DFT results

Ba1 Bi2 Na2 (R-3m)
functional: HSE06+D3
total spin moment: 0.00 μB per formula unit

As1 Ir1 S3 (Pnma)
functional: DFT-r2SCAN
total spin moment: 0.00 μB per formula unit